| Compound | Space group | Method | Result |
|---|---|---|---|
| HfSiO4 | P-6m2 | MACE-MPA-0 (machine-learned potential) | unit cell volume 280.7 Å³; number of atoms in the cell 12 |
| Rh2As | Fm-3m | optB86b-vdW | unit cell volume 186.1 Å³; number of formula units Z 4; volume per atom 15.50 Å³ |